Simulation summary

## SiO2 (Pccn, orthorhombic)
rigid-ion Morse (force field) results
volume of the conventional unit cell: 327.7 Å³
number of formula units Z: 8

## half-Heusler VCoGe
r2SCAN meta-GGA results
volume of the conventional unit cell (Z = 4): 163.6 Å³

## MnRh intermetallic (Pm-3m, cubic)
HSE06 hybrid DFT results
volume of the conventional unit cell: 29.36 Å³
number of atoms in the cell: 2

## tungsten chromium nitride (WCrN) (P4/nmm, tetragonal)
OFR2 results
volume of the conventional unit cell (Z = 2): 63.30 Å³